Computed values

At the DFT (r2SCAN) level, orthorhombic Y₃MgAgAu₂Cd₂ (space group Amm2) shows an average Bader charge of Y of 1.71 e, an average Bader charge of Mg of 1.39 e, an average Bader charge of Ag of -1.44 e, an average Bader charge of Au of -2.10 e and an average Bader charge of Cd of -0.44 e.
According to r²SCAN+rVV10, Rb2LiLaCl6 (space group Fm-3m) has an average Bader charge of Rb of 0.89 e, an average Bader charge of Li of 0.91 e, an average Bader charge of La of 2.08 e and an average Bader charge of Cl of -0.80 e.
According to r²SCAN+rVV10, monoclinic AgIrCl₆ (space group C2) has an average Bader charge of Ag of 0.82 e, an average Bader charge of Ir of 1.24 e and an average Bader charge of Cl of -0.34 e.
According to r²SCAN+rVV10, Ba5Sb3O (space group I4/mcm) has an average Bader charge of Ba of 1.30 e, an average Bader charge of Sb of -1.69 e and an average Bader charge of O of -1.45 e.
According to DFT (r2SCAN), β-pentalithium aluminate has an average Bader charge of Li of 0.88 e, an average Bader charge of Al of 2.53 e and an average Bader charge of O of -1.74 e.
At the DFT (r2SCAN) level, Na6BiF12 (space group P-1) shows an average Bader charge of Na of 0.90 e, an average Bader charge of Bi of 3.01 e and an average Bader charge of F of -0.70 e.
According to DFT (r2SCAN), tetragonal Co₂Pd₂AsP (space group P4mm) has an average Bader charge of Co of 0.14 e, an average Bader charge of Pd of 0.02 e, an average Bader charge of As of -0.14 e and an average Bader charge of P of -0.20 e.
At the DFT (r2SCAN) level, cheremnykhite (Pb₃Zn₃V₂TeO₁₄) shows an average Bader charge of Pb of 1.48 e, an average Bader charge of Zn of 1.38 e, an average Bader charge of V of 2.23 e, an average Bader charge of Te of 3.44 e and an average Bader charge of O of -1.18 e.
According to DFT (r2SCAN), Mg2Ir2Si (space group Immm) has an average Bader charge of Mg of 1.62 e, an average Bader charge of Ir of -2.29 e and an average Bader charge of Si of 1.35 e.
At the r²SCAN+rVV10 level, triclinic C₁₀H₉NO₄ (space group P1̄) shows an average Bader charge of C of 0.18 e, an average Bader charge of H of 0.15 e, an average Bader charge of O of -0.87 e and an average Bader charge of N of 0.35 e.
According to r²SCAN+U, orthorhombic Na₂Li₃FeO₄ (space group Pnnm) has an average Bader charge of Na of 0.86 e, an average Bader charge of Li of 0.88 e, an average Bader charge of Fe of 1.67 e and an average Bader charge of O of -1.50 e.
At the DFT (r2SCAN) level, tetragonal YNiIrGe₂ (space group I4̄m2) shows an average Bader charge of Y of 1.75 e, an average Bader charge of Ni of -0.11 e, an average Bader charge of Ir of -1.15 e and an average Bader charge of Ge of -0.24 e.
According to DFT (r2SCAN), ZrNi6Ga6 (space group Immm) has an average Bader charge of Zr of 1.58 e, an average Bader charge of Ni of -0.37 e and an average Bader charge of Ga of 0.11 e.
According to DFT (r2SCAN), tetragonal TiMo₈ (space group I4/mmm) has an average Bader charge of Ti of 1.19 e and an average Bader charge of Mo of -0.15 e.
At the DFT (r2SCAN) level, Sc2Mn3Si (space group P63/mmc) shows an average Bader charge of Sc of 1.44 e, an average Bader charge of Mn of -0.50 e and an average Bader charge of Si of -1.37 e.
At the DFT (r2SCAN) level, rhombohedral Ni₃RhS₆ (space group R3) shows an average Bader charge of Ni of 0.78 e, an average Bader charge of Rh of 0.62 e and an average Bader charge of S of -0.49 e.
At the DFT (r2SCAN) level, tetragonal VCr₂Ge (space group P4₂/mmc) shows an average Bader charge of V of 0.62 e, an average Bader charge of Cr of 0.25 e and an average Bader charge of Ge of -1.13 e.
At the DFT (r2SCAN) level, rhombohedral Hf₂AuAl₃ (space group R3̄m) shows an average Bader charge of Hf of 1.10 e, an average Bader charge of Au of -3.10 e and an average Bader charge of Al of 0.30 e.
According to DFT (r2SCAN), orthorhombic Mn₂Ni₃Pt₃ (space group Pmmm) has an average Bader charge of Mn of 0.95 e, an average Bader charge of Ni of 0.12 e and an average Bader charge of Pt of -0.75 e.
At the r²SCAN+rVV10 level, monoclinic Ag₅MnCl₁₂ (space group C2/m) shows an average Bader charge of Ag of 0.77 e, an average Bader charge of Mn of 1.63 e and an average Bader charge of Cl of -0.46 e.
At the DFT (r2SCAN) level, PrOs2B2 (space group Fddd) shows an average Bader charge of Pr of 1.66 e, an average Bader charge of Os of -0.57 e and an average Bader charge of B of -0.26 e.
At the DFT (r2SCAN) level, KCuCrSe3 (space group P21/m) shows an average Bader charge of K of 0.82 e, an average Bader charge of Cu of 0.41 e, an average Bader charge of Cr of 1.26 e and an average Bader charge of Se of -0.83 e.
At the DFT (r2SCAN) level, tetragonal Mg₄PtAg₃ (space group P4/mmm) shows an average Bader charge of Mg of 1.58 e, an average Bader charge of Pt of -2.40 e and an average Bader charge of Ag of -1.31 e.
At the DFT (r2SCAN) level, tetragonal SrIrPdGaSn (space group P4/nmm) shows an average Bader charge of Sr of 1.43 e, an average Bader charge of Ir of -1.48 e, an average Bader charge of Pd of -0.74 e, an average Bader charge of Ga of 0.27 e and an average Bader charge of Sn of 0.52 e.